MgFeNpO6 (P-31c, trigonal), 57Fe Mössbauer effect by r2SCAN meta-GGA -> Fe isomer shift δ (vs. α-Fe) 0.55 mm/s, quadrupolar splitting for Fe -0.01 mm/s, Vzz(Fe) -0.057 ×10²¹ V/m², Fe-site field-gradient asymmetry parameter 0.85, local spin moment inside the Fe sphere 3.93 μ_B